Calculated properties

crystal & space group & system & functional & remark & result & observed \\
\hline
Cu2Au2Si & Fmm2 & - & r²SCAN & - & Bader volume averaged over Cu sites 12.4 Å^3; Bader volume averaged over Au sites 20.4 Å^3; Bader volume averaged over Si sites 11.4 Å^3 & - \\
NaSr$_{15}$Ir$_{8}$Ta$_{8}$O$_{48}$ & P1 & - & r²SCAN & - & mean atomic volume 12.6 Å³/atom & - \\
Tl$_{2}$CrO$_{4}$ & Pnma & - & r²SCAN & - & hole mass along the b-axis 0.95 mₑ; effective hole mass parallel to a 1.9 mₑ; c-axis hole mass m$_{h}$,c 9.6 mₑ & - \\
Pb$_{2}$CaMoO$_{6}$ & C2/m & in the unit cell of Ba$_{2}$CaMoO$_{6}$ & HISS & - & lowest ω$_{opt}$(Γ) (< 0 if imaginary) -79.45 1/cm & - \\
Ca6Ag2S & P21/c & - & r²SCAN & - & mean atomic volume 31.5 Å³/atom & - \\
Ba5Mn3O12F & P63/m & - & r2SCAN+U & - & DOS effective mass m$_{d}$* of the conduction band 7.7 mₑ; effective density of states at the conduction band edge at 300 K 5.4e+20 per cm³; splitting between the lowest CB and the next like-spin CB 0.00 eV; energy of the opposite-spin conduction band minimum above the CBM 0.03 eV; effective mass (holes) 7.8 mₑ; m$_{dh}$* 5.7 mₑ & - \\
K$_{3}$La$_{2}$NdO$_{6}$ & C2/m & - & HSE06 & 4f levels left out & computed min. direct gap 5.20 eV & - \\
double perovskite Ba$_{2}$MgWO$_{6}$ & Fm-3m & Mg on the W site & r2SCAN with HSE06 band edges & - & PL band width W(300 K) for electron capture by the -3 state 0.53 eV & - \\
La3Ir2Pd2Si4 & Immm & - & r²SCAN & - & G 53.9 GPa; Young's modulus E 142 GPa; Poisson's ratio (μ) 0.32; crystal density 8.52 g/cm3; hydrostatic bulk modulus 128 GPa; A$_{U}$ 0.24 & - \\
LaCuO$_{2}$ & Pmma & - & MACE-MPA-0 (machine-learned potential) & - & B$_{0}$ 61 GPa & LaCuO2 (delafossite, R-3m): bulk modulus 154 GPa (powder, 298 K, 3rd-order Birch-Murnaghan fit, high-pressure XRD) \\
L21 Co$_{2}$VSi (110) surface & - & - & r²SCAN & - & surface energy σ 2.46 J/m² & - \\
banalsite (Na$_{2}$BaAl$_{4}$Si$_{4}$O$_{16}$) & Iba2 & - & r²SCAN & - & Bader volume averaged over Na sites 9.2 Å^3; Bader volume averaged over Ba sites 23.5 Å^3; Bader volume averaged over Al sites 3.5 Å^3; Bader volume averaged over Si sites 2.8 Å^3; Bader volume averaged over O sites 18.1 Å^3 & - \\
Sc3HfSb4 & Cmmm & - & r2SCAN+rVV10 & - & spectral reflectance R(λ) at 450 nm 43 %; spectral reflectance R(λ) at 550 nm 45 %; spectral reflectance R(λ) at 633 nm 42 %; spectral reflectance R(λ) at 650 nm 42 % & - \\
Mg$_{2}$IrP & Amm2 & - & r²SCAN & - & N_5d(E$_{F}$) of Ir in states/(eV·Ir atom) 0.51; N_3p(E$_{F}$) of P in states/(eV·P atom) 0.59 & - \\
CeInTe$_{2}$ & R-3m & - & r2SCAN+rVV10 & - & average Bader charge of Ce 1.66 e; average Bader charge of In 0.55 e; average Bader charge of Te -1.10 e & - \\
La$_{2}$NiGaO$_{6}$ & P2$_{1}$/c & - & r2SCAN+U & - & average Bader charge of La 2.16 e; average Bader charge of Ni 1.45 e; average Bader charge of Ga 1.99 e; average Bader charge of O -1.29 e & - \\
Sr$_{3}$Au$_{4}$Zn$_{2}$In$_{2}$ & P-3m1 & - & r²SCAN & - & 11 component of the elastic stiffness tensor in Voigt notation 82.5 GPa; 12 component of the elastic stiffness tensor in Voigt notation 51.6 GPa; 13 component of the elastic stiffness tensor in Voigt notation 38.4 GPa; 33 component of the elastic stiffness tensor in Voigt notation 50.7 GPa; 44 component of the elastic stiffness tensor in Voigt notation 15.1 GPa; 14 component of the elastic stiffness tensor in Voigt notation 1.4 GPa & - \\
TiPtSe$_{4}$ & C2/m & two-dimensional (2D) nanosheet, 3-layer-thick film & rVV10 & - & cleaving energy 0.48 J/m² & - \\
MoRu$_{2}$Ni$_{2}$ & I4mm & +4.5% shear, axes [001] and [110] & r²SCAN & without LO-TO splitting & highest optical phonon frequency at Γ 258 1/cm & - \\
Ba$_{3}$ZnON$_{2}$ & P4/mmm & - & r²SCAN & - & mean optical dielectric constant 5.84 & - \\
Nb$_{6}$RhAl & Pm-3 & - & r²SCAN & - & spectral reflectance R(λ) at 450 nm 65 %; spectral reflectance R(λ) at 550 nm 64 %; spectral reflectance R(λ) at 633 nm 68 %; spectral reflectance R(λ) at 650 nm 68 % & - \\
BaSr$_{2}$AsN & P4/mmm & - & HSE06 + SOC & - & undoped a-axis Seebeck coefficient at 300 K -390 μV/K; undoped a-axis Seebeck coefficient at 600 K -332 μV/K; undoped a-axis Seebeck coefficient at 900 K -308 μV/K; Seebeck coefficient along c at zero doping and T = 300 K -335 μV/K; Seebeck coefficient along c at zero doping and T = 600 K -121 μV/K; Seebeck coefficient along c at zero doping and T = 900 K -31 μV/K & - \\
Pd$_{9}$Cu$_{2}$Ag & P4/mmm & - & r²SCAN & - & formation energy per atom -0.05 eV/atom & - \\
Re$_{2}$Os (0001) surface & P6$_{3}$/mmc & - & r2SCAN+rVV10 & - & E$_{vac}$ − E$_{F}$ 5.20 eV & - \\